First-principles data

At the r2SCAN+rVV10 and HSE06 level, Sr2MnAs2 (Cmc21) shows an electronic permittivity of 7.89, an ionic permittivity of 5.99, a refractive index of 2.81, a birefringence of 0.097, a reflectance below the gap of 0.225 and an electronic polarisability of 22.9 Å³ per formula unit.
At the r2SCAN level, orthorhombic Sc₅ZrIn₂ (Pbam) shows a field gradient Vzz (Zr) of -2.95 ×10²¹ V/m², a field gradient's asymmetry (Zr) of 0.54, a quadrupole coupling size (Zr) of 12.6 MHz, a highest NQR line (Zr) of 3.58 MHz, a field gradient Vzz (In) of 0.83 ×10²¹ V/m² and a field gradient's asymmetry (In) of 0.03.